[r²SCAN+rVV10] HfSnSe3 (Pnma): formation energy relative to the convex hull = 1 meV atom⁻¹, crystal binding energy relative to isolated atoms = 4.77 eV per atom, ρ_calc = 6.61 g/cm^3, heat of formation with spin-orbit effects included = -1.112 eV per atom
[r²SCAN+rVV10] InSnTe3 (P-31m): formation energy relative to the convex hull = 65 meV atom⁻¹, crystal binding energy relative to isolated atoms = 2.99 eV per atom, ρ_calc = 5.94 g/cm^3, heat of formation with spin-orbit effects included = -0.261 eV per atom